Simulation summary

K3Au5Cd2 [Cmmm] was studied in r2SCAN, where its hyperbolic bandwidth equals 0.00 eV, its C* equals 6, its CIELAB L* equals 72, its CIELAB red–green component equals -5, its b* color value (+ yellow, − blue) equals -4 and its plasma energy (minimum over polarisation directions) equals 3.08 eV. Ga$_4$MgPt$_4$ [R$\bar{3}$m] was studied in r2SCAN, where its hyperbolic bandwidth equals 0.00 eV, its C* equals 14, its CIELAB L* equals 80, its CIELAB red–green component equals 4, its b* color value (+ yellow, − blue) equals 14 and its plasma energy (minimum over polarisation directions) equals 4.42 eV. Within r2SCAN+rVV10, BaHg$_2$Tl$_6$ [P4/mmm] is found to have a hyperbolic bandwidth of 0.00 eV, a C* of 7, a CIELAB L* of 89, a CIELAB red–green component of 0.00, a b* color value (+ yellow, − blue) of 7 and a plasma energy (minimum over polarisation directions) of 3.93 eV. Within r2SCAN, CaPd$_2$Si$_2$ [I4/mmm] is found to have a hyperbolic bandwidth of 0.00 eV, a CIELAB L* of 81, a plasma energy (minimum over polarisation directions) of 5.19 eV, a LSPR quality factor −ε′/ε″ (λ = 532 nm) of 0.70, a reflectivity R(λ = 532 nm) of 56 % and a light transmittance τ$_v$ of a layer of thickness 10 nm under daylight illumination of 44 %.